DFT results

Q: What does PET-OMat-S (machine-learned potential) give for AlGa7N8 (P3m1)?
A: The unit cell volume is 185.8 Å³ and the number of atoms in the cell is 16.